Computed values

Formula & Symmetry & Method & Result \\
\hline
Zr3MoN6 & P42/nnm & r²SCAN & density ρ 5.48 g/cm3; formation energy with respect to competing phases 238 meV atom⁻¹; cohesive energy per atom 6.30 eV per atom; density of states at the Fermi level 0.02 per eV per atom \\
tetragonal Ca3Mn2O7 & - & r²SCAN+U & pressure coefficient of the highest-frequency mode 6.7 cm-1/GPa; −∂ln ν/∂ln V for the topmost phonon mode 1.58; γ_min for phonon modes with ω ≥ 50 cm-1 0.8; K 171 GPa \\